Q: What does r2SCAN + spin-orbit coupling give for hole transport in Al₂SnO₇B₂ [#155] (remark: The holes are so heavy that they may hop rather than move in bands, which the calculation assumes)?
A: The maximum PF/τ at 300 K is 14 ×10¹⁰ W/(m K² s), the maximum PF/τ at 600 K is 13 ×10¹⁰ W/(m K² s) and the maximum PF/τ at 900 K is 11 ×10¹⁰ W/(m K² s).

Task: estimate the HSE06 + spin-orbit coupling result for hole transport in bismuth scandium sulfide Bi₃ScS₆ [#11].
Answer: maximum PF/τ at 300 K 3.9 ×10¹⁰ W/(m K² s), maximum PF/τ at 600 K 8.9 ×10¹⁰ W/(m K² s) and maximum PF/τ at 900 K 15 ×10¹⁰ W/(m K² s)